Formula; Symmetry; System; experimental value; Theory; Remark; Result
FeScSi₂Ti; #12; -; -; DFT (r2SCAN); -; "ΔE_hull 93 meV/atom; atomization energy per atom 5.19 eV/atom; density of states at the Fermi energy 0.66 per eV per atom; bare Sommerfeld coefficient 7.75 mJ/(mol K²); density ρ 4.51 g/cc"
rock-salt niobium carbide (NbC); #225; ε_biax = +1.6% in the (110) plane; unstrained NbC (Fm-3m): Sommerfeld coefficient 2.84 mJ/(mol K²) (nearly stoichiometric composition); PBEsol+DMFT; -; electronic specific heat coefficient Cel/T 1.894 mJ/(mol K²)
4Ha-tantalum diselenide (TaSe2); -; -; -; r2SCAN+rVV10; -; "isochoric heat capacity CV at T = 50 K 21.0 J/(mol K); isochoric heat capacity CV at T = 100 K 47.7 J/(mol K); isochoric heat capacity CV at T = 200 K 66.0 J/(mol K); isochoric heat capacity CV at T = 298 K 70.5 J/(mol K)"
a-As₃₈Si₂₉Se₃₃; -; -; -; r2SCAN+rVV10; a learned potential made the glass; "vibrational entropy at 300 K 4.01 k_B per atom; zero point energy EZP 38.3 meV/atom"
NdPd₂Si; #62; -; -; DFT (r2SCAN); -; "ΔE_hull 0.0 meV/atom; density of states at the Fermi energy 0.41 per eV per atom; bare Sommerfeld coefficient 3.84 mJ/(mol K²); density ρ 8.64 g/cc"
BaFeP; #129; -; -; PBEsol+DMFT; -; electronic specific heat coefficient Cel/T 7.059 mJ/(mol K²)
Cs3Cr2Se4; C2/c; -; -; r2SCAN+rVV10; -; "ΔE_hull 31 meV/atom; atomization energy per atom 3.38 eV/atom; density of states at the Fermi energy 0.23 per eV per atom; bare Sommerfeld coefficient 4.77 mJ/(mol K²); density ρ 4.50 g/cc"
Ni6Cu5Ge; Immm; -; -; DFT (r2SCAN); -; "ΔE_hull 55 meV/atom; atomization energy per atom 4.30 eV/atom; density of states at the Fermi energy 0.57 per eV per atom; bare Sommerfeld coefficient 16.2 mJ/(mol K²); density ρ 9.31 g/cc"
amorphous Co65P19Ta16; -; -; -; DFT (r2SCAN); a learned potential made the glass; "vibrational entropy at 300 K 3.48 k_B per atom; zero point energy EZP 39.7 meV/atom"
NbSe (niobium monoselenide); #187; -; -; PBEsol+DMFT; -; electronic specific heat coefficient Cel/T 4.250 mJ/(mol K²)
PtRhW; #44; -; -; PBEsol+DMFT; -; electronic specific heat coefficient Cel/T 4.095 mJ/(mol K²)
Al₅CoTaTi₃ (110) surface; #99; 4.0 Å thick film; -; PBEsol+DMFT; -; electronic specific heat coefficient Cel/T 72.41 mJ/(mol K²)
C₂GeNb₃; #194; -; -; DFT (r2SCAN); -; "ΔE_hull 33 meV/atom; atomization energy per atom 6.99 eV/atom; density of states at the Fermi energy 0.46 per eV per atom; bare Sommerfeld coefficient 6.48 mJ/(mol K²); density ρ 7.82 g/cc"
H₂O₅V₂; #12; -; -; PBEsol+DMFT; -; electronic specific heat coefficient Cel/T 48.546 mJ/(mol K²)
Zr2Au6Zn; C2/m; -; -; DFT (r2SCAN); -; "ΔE_hull 33 meV/atom; atomization energy per atom 4.18 eV/atom; density of states at the Fermi energy 0.35 per eV per atom; bare Sommerfeld coefficient 7.38 mJ/(mol K²); density ρ 14.52 g/cc; DFT+SOC formation energy -0.498 eV/atom"
CrMn₂O₆Ta; #146; -; -; r2SCAN+U; -; "isochoric heat capacity CV at T = 50 K 26 J/(mol K); isochoric heat capacity CV at T = 100 K 78 J/(mol K); isochoric heat capacity CV at T = 200 K 154 J/(mol K); isochoric heat capacity CV at T = 298 K 193 J/(mol K); isochoric heat capacity CV at T = 600 K 232 J/(mol K); isochoric heat capacity CV at T = 1000 K 243 J/(mol K)"